HSE06 run on ScTiAuGa (space group #99), keeping the ScTiIrGa lattice finished: DOS near EF (about ±0.2 eV) = 0.554 states/eV per atom, average band velocity magnitude at EF = 4.178 10⁵ m/s
r²SCAN with HSE06 band edges run on Cu2O3 (space group Fdd2), interstitial O, in equilibrium with the phases into which the crystal would decompose finished: defect formation energy with EF halfway between the VBM and CBM = 1.71 eV
r2SCAN run on BaY2O4 (space group Fd-3m) finished: static dielectric constant = 15
r2SCAN run on ScMgSn₄ (space group #140) finished: nearest-neighbour Mg–Sn distance = 2.98 Å, nearest-neighbour Sc–Sn distance = 3.10 Å
r²SCAN+rVV10 run on Ti(0001)/1L-GeS (remark: the sheet didn't stay whole) finished: unrelaxed interfacial cleavage energy = 5.248 J/m^2, contact work function = 4.628 eV, E_vac(with sheet) − E_vac(without sheet) = 0.227 eV
r2SCAN run on La₂Ga₂Si (space group #63) finished: magnetic moment = 0.1 Bohr magnetons per atom
r2SCAN run on Cr2Co3Ir3 (space group P-6m2) finished: (ρλ)_max (worst transport axis) = 12.3 ×10⁻¹⁶ Ω m², spin polarisation of the current = -19 %
r2SCAN run on TiMnGe (space group #189), neutral Va_Ti defect, titanium chemical potential at its upper limit finished: formation energy without structural relaxation = 3.34 eV, Δμ_tot = 0.8 Bohr magnetons
r²SCAN+rVV10 with HSE06 band edges run on GdInO₃(11-20) [P6₃cm] with an InGaP₂(100) [P-4m2] [zincblende (110)] overlayer (remark: 4f levels left out) finished: valence band offset (InGaP₂ relative to GdInO₃) = 1.92 eV, conduction band offset (InGaP₂ relative to GdInO₃) = 0.16 eV
r2SCAN run on FeNi₂Ge₂As (space group #62) finished: cell volume per atom = 14 Å^3/atom
PBEsol run on Pt₃Cu₂ (space group #83) finished: DOS near EF (about ±0.2 eV) = 1.042 states/eV per atom, isotropic shear modulus μ (Hill approximation) = 66.65 GPa, Young's modulus (Voigt–Reuss–Hill average) = 182.9 GPa, stiffness matrix element C11 = 321.3 GPa, stiffness matrix element C12 = 202.6 GPa, stiffness matrix element C13 = 210.1 GPa
r2SCAN run on Y5Ni2Bi (space group I4/mcm), (110) surface, ending in half a plane of Y over Ni finished: WF = 3.3 eV
r2SCAN run on Ca₃Zn₂Ge₄ (space group #12) finished: cell volume per atom = 21 Å^3/atom
PBEsol run on Ba₂TaNbO₇ (space group #38) finished: E_f = -3.1 eV/atom
r2SCAN run on Pt₅InSb (space group #123) finished: cell volume per atom = 18 Å^3/atom
r2SCAN run on Ba₂CaAg₂ (space group #127) finished: electron occupation of the 5p subshell per barium atom = 6.0, band center ε_5p − EF of occupied Ba states = -14.36 eV, electron occupation of the 4d subshell per silver atom = 9.9, band center ε_4d − EF of occupied Ag states = -4.98 eV
r2SCAN run on La₂Ir₃CuSn₄ (space group #115) finished: cell volume per atom = 22 Å^3/atom
r²SCAN with HSE06 band edges run on AgAsTeO₆ (space group #163), Oᵢ defect, Δμ from equilibrium with the host's decomposition products (remark: further charges may be stable) finished: defect formation energy with EF halfway between the VBM and CBM = 2.67 eV
r2SCAN run on La₂MgPt₄Sn₃ (space group #115), 119Sn Mössbauer resonance finished: average Mössbauer isomer shift (IS) referenced to CaSnO₃ or SnO₂ = 1.54 mm/s
r2SCAN run on Cs₃Au₂O₄ (space group #5) finished: cell volume per atom = 24 Å^3/atom
r²SCAN + spin-orbit coupling run on CuIn₂PS₂ (space group #119), conduction-band electrons (remark: The undoped crystal's own electrons and holes change the coefficient by 10 μV/K or more up to 10¹⁸ per cm³ at 600 K and up to 10¹⁹ at 900 K, and the second set's often at heavier doping and lower temperature too. Those values hang on the gap, and on giving electrons and holes the same relaxation time. r2SCAN usually makes a gap too narrow. HSE06 gives these bands a gap of 0.97 eV) finished: maximum power factor per unit relaxation time (PF/τ) for Seebeck magnitudes ≥ 100 μV/K at 900 K = 5.7 ×10¹⁰ W/(m K² s)
r2SCAN run on MoRh₂Ir (space group #63) finished: absorptive part ε2 of the interband dielectric function averaged from 800 to 2500 nm = 53
r²SCAN+rVV10 run on Tl₂AgCaCl₅ (space group #36) finished: electron effective mass m* = 0.69 m0
r²SCAN+rVV10 run on K₄(O₂)Br₃ (space group #15) finished: calculated direct gap Eg^dir = 1.05 eV
r²SCAN+rVV10 run on Rb₂GaBS₄ (space group #70) finished: electron effective mass m* = 0.76 m0
HSE06 + spin-orbit coupling run on YAgP2S6 (space group P-31c), holes finished: maximum S²σ/τ at 300 K = 15 ×10¹⁰ W/(m K² s), maximum S²σ/τ at 600 K = 21 ×10¹⁰ W/(m K² s), maximum S²σ/τ at 900 K = 23 ×10¹⁰ W/(m K² s)
r²SCAN+rVV10 run on Au(111)/1L-MoS₂ finished: unrelaxed interfacial cleavage energy = 0.640 J/m^2, vertical separation dz at the interface = 2.794 Å, contact work function = 5.247 eV, E_vac(with sheet) − E_vac(without sheet) = -0.444 eV
r²SCAN+U+rVV10 run on Fe₂InI₈ (space group #8) finished: critical temperature for antiferromagnetic order = 38 K, TMF = 54 K, Curie–Weiss θ = -54 K, spin-wave bandwidth = 7.0 meV, maximum magnon velocity = 4.6 km s⁻¹, magnon velocity (minimum) = 2.2 km s⁻¹
r²SCAN with HSE06 band edges run on AgSnO(PO₄) (space group #15), Snᵢ defect, Δμ from equilibrium with the host's decomposition products (remark: further charges may be stable) finished: formation energy at the VBM for charge state +2 = 2.13 eV, formation energy at the VBM for charge state +1 = 4.70 eV, formation energy at the VBM for charge state 0 = 6.49 eV
r²SCAN+DMFT at 600 K with a fixed double counting, paramagnetic run on Fe5GeB2 (space group I4/mcm), double counting: fixed, kelvin: 600 finished: calculated paramagnetic-phase band gap from dynamical mean-field theory = 0.0 eV
r²SCAN+U run on FrK₂VO₄ (space group #121) finished: calculated direct gap Eg^dir = 4.28 eV, calculated Eg (with SOC) = 4.21 eV, calculated lowest direct bandgap including spin-orbit interaction = 4.21 eV
MACE-MPA-0 (machine-learned potential) run on Mg3V2O8 (space group Cmce), +1.5% biaxial strain in the (100) plane, other dimensions held finished: energy difference ΔE with respect to the unstrained lattice = 4.458 meV/atom, mean in-plane stress (negative in compression) = 4.026 GPa